Simulation summary

formula  space group  case  functional  result
tetragonal BaNd2ZnO5  I4/mcm  calculated at 300 K  DFT-r2SCAN  cubic forces at classical thermal displacements percent of harmonic 16; four phonon percent of heat carrying phonons scattering 9; tunnelling percent of conductivity 15
wurtzite zinc telluride  P63mc  Te_Zn center  DD-RSH-CAM  transition level above valence band (-1/-2) 1.76 eV; transition level below conduction band (-1/-2) 1.07 eV